DFT results

- TaW3Ni2 [Fmm2, orthorhombic]: r2SCAN cell volume 344.3 Å³, number of formula units Z 4